At the DFT (LDA) level, tetragonal Al$_{2}$At$_{3}$ (space group No. 141) shows a volume of the conventional unit cell (Z = 4) of 701.5 Å³ and a volume per atom of 35.07 Å³.